1. tetragonal Si₂ClF₅ (No. 107): r2SCAN meta-GGA cell volume (Z = 2) 331.7 Å³
2. trigonal MgSi₅ (No. 157): DFT (PBEsol) cell volume (72 atoms) 1422 Å³
3. tetragonal Cu₂AgCo (No. 139): EAM (force field) (remark: not the ground state) unit-cell volume 106.4 Å³, number of atoms in the cell 8
4. orthorhombic VBaN₃ (No. 63): HSE06 hybrid DFT volume of the conventional unit cell 308.4 Å³, number of atoms in the cell 20
5. Cu2SnS2Te (Imm2): r2SCAN meta-GGA conventional cell volume (Z = 2) 271.0 Å³, volume per atom 22.58 Å³
6. tetragonal AgAu₅ (No. 123): DFT-LDA unit-cell volume 99.30 Å³, number of atoms in the cell 6, volume per atom 16.55 Å³
7. CrB-type vanadium monoboride: PET-OMAD-S (machine-learned potential) cell volume V 70.88 Å³, number of formula units Z 4
8. cubic AlNi₇ (No. 225): r2SCAN meta-GGA unit cell volume 344.0 Å³, number of formula units Z 4
9. orthorhombic InNb₄Ti (No. 38): DFT (PBEsol) cell volume V 214.1 Å³, number of formula units Z 2
10. cubic TiAg₃CsS₄ (No. 215): r²SCAN+rVV10 conventional cell volume (9 atoms) 248.0 Å³
11. Ta3MoO6 (R3): r2SCAN meta-GGA unit cell volume (hexagonal axes, Z = 3) 339.6 Å³
12. Zn3Be2S5 (Cm): r2SCAN meta-GGA volume of the unit cell (40 atoms) 695.2 Å³
13. orthorhombic Na₂Sb₂HTe₂O₁₂F (No. 44): r2SCAN meta-GGA cell volume (40 atoms) 525.2 Å³
14. Sc16HfCo24Ir7 (C2/m): r2SCAN meta-GGA unit cell volume 1395 Å³, number of formula units Z 2
15. tetragonal Al₂LuLaO₆ (No. 121): DFT (PBEsol) unit cell volume (20 atoms) 206.7 Å³
16. ZrTi2GeO8 (Cm): DFT (PBEsol) unit cell volume (24 atoms) 285.6 Å³
17. monoclinic GeSi₃ (No. 12): DFT (PBEsol) volume of the conventional unit cell 336.6 Å³, number of formula units Z 4
18. LuGeO3Cl (C2/m): r2SCAN meta-GGA volume of the unit cell 333.8 Å³, number of formula units Z 4
19. orthorhombic Sc₅Sb (No. 65): r2SCAN meta-GGA unit cell volume 282.2 Å³, number of formula units Z 2
20. monoclinic Pb₇S₂Se₂Te₃ (No. 12): DFT (PBEsol) unit cell volume (28 atoms) 830.6 Å³
21. NaLi3Ba2As3 (P-62m): r²SCAN+rVV10 volume of the conventional unit cell (Z = 1) 230.8 Å³
22. orthorhombic Ti₂BiRbO₆ (No. 38): DFT-LDA conventional cell volume (Z = 2) 252.0 Å³
23. monoclinic NbSe₂Br₂ (No. 12): r²SCAN+rVV10 cell volume 515.0 Å³, number of formula units Z 4, volume per atom 25.75 Å³
24. trigonal Al₂LuSi₂ (No. 164): r2SCAN meta-GGA conventional cell volume 96.05 Å³, number of atoms in the cell 5, volume per atom 19.21 Å³